Calculated properties

| crystal | space group | system | method | vacuum work function [eV] |
|---|---|---|---|---|
| indium bismuth telluride In5Bi2Te | Cm, monoclinic | (110) slab, terminated by a half-occupied layer of InBi over InTe | r2SCAN+rVV10 | 4.22 |
| intermetallic VRh2Pt (100) surface | Ama2, orthorhombic | 4.3-Å-thick slab | HSE | 5.18 |